Simulation summary

[r2SCAN+rVV10] Ta3Ru5B2 (space group P4/mbm, #127): net moment = 0.00 μB/formula unit